Calculated properties

orthorhombic SbF3 (Swarts reagent) in Ama2, no. 40 was studied in r2SCAN+D4, where its volume of the unit cell (16 atoms) equals 255.0 Å³ and its volume per atom equals 15.94 Å³.
Within r²SCAN, CsCl-type CdSr is found to have a unit-cell volume of 65.98 Å³, a number of atoms in the cell of 2 and a volume per atom of 32.99 Å³.
Within GGA-PBEsol, rhombohedral YPd4Cu2Si (yttrium palladium copper silicide) in R-3m, no. 166 is found to have a unit cell volume (hexagonal axes) of 357.0 Å³, a number of formula units Z of 3 and a volume per atom of 14.87 Å³.
tetragonal Mg2GeSiP4 in I-4, no. 82 was studied in SCAN+rVV10, where its cell volume V equals 339.0 Å³ and its number of atoms in the cell equals 16.
orthorhombic BaAlH5 (barium aluminum hydride) in Pna2_1, no. 33 was studied in r²SCAN, where its cell volume (28 atoms) equals 328.2 Å³ and its volume per atom equals 11.72 Å³.
Within WC, W3MoO12 in Pmmm is found to have a volume of the unit cell of 221.7 Å³, a number of atoms in the cell of 16 and a volume per atom of 13.86 Å³.
Lu2SnTe in I-42d was studied in OFR2, where its unit-cell volume (Z = 4) equals 609.3 Å³.
Within r²SCAN, hexagonal W2N (ditungsten nitride) in P6_3/mmc, no. 194 is found to have a volume of the unit cell of 72.66 Å³ and a number of atoms in the cell of 6.
Within r²SCAN, trigonal Ca-Co-Ga compound Ca2CoGa6 in P-3m1, no. 164 is found to have a cell volume of 164.2 Å³ and a number of formula units Z of 1.
rhombohedral LaAlO3 in R-3c was studied in MACE-MPA-0+D3(BJ) (machine-learned potential), where its volume of the conventional unit cell (hexagonal axes, Z = 6) equals 328.3 Å³.
Within r²SCAN, cubic Li-Ti-Ir-Pt compound LiTiIrPt in F-43m, no. 216 is found to have a unit-cell volume (Z = 4) of 219.7 Å³.
FeB-type zirconium monosilicide was studied in optB88-vdW, where its cell volume equals 142.8 Å³ and its number of formula units Z equals 4.
orthorhombic ordered W0.25Mo0.75C in Imm2, no. 44 was studied in PET-MAD-S 1.6 (machine-learned potential), where its volume of the unit cell (16 atoms) equals 167.1 Å³.
Within r²SCAN, orthorhombic VNi2P3 (vanadium nickel phosphide) in Pnma, no. 62 is found to have a volume of the conventional unit cell (24 atoms) of 301.7 Å³ and a volume per atom of 12.57 Å³.
Within RPBE, trigonal Ca-Mg-Bi compound CaMg2Bi2 in P-3m1, no. 164 is found to have a unit cell volume (Z = 1) of 160.4 Å³.
trigonal InNaSeS in P3m1, no. 156 was studied in r2SCAN+rVV10, where its unit cell volume equals 89.20 Å³, its number of formula units Z equals 1 and its volume per atom equals 22.30 Å³.